Task: estimate the PET-OMAD-S (machine-learned potential) result for ZrPd2Au (Fmmm).
Answer: cell volume 261.3 Å³ and number of atoms in the cell 16

Q: What does revTPSS give for RbAlAsH (P6_3mc, #186)?
A: The cell volume (Z = 2) is 186.8 Å³.